Calculated properties

With DFT-r2SCAN, we obtain for Sc4CuZnAl2 [R-3m] (remark: metallic, and in good metals electrons carry most of the heat) a Pugh's ductility index (B/G) of 1.66, a longitudinal wave velocity of 6.15 km/s, a transverse sound velocity of 3.55 km/s, a vm of 3.95 km/s, a Debye temperature of 442 K and a minimum lattice thermal conductivity of 1.0 W m⁻¹ K⁻¹.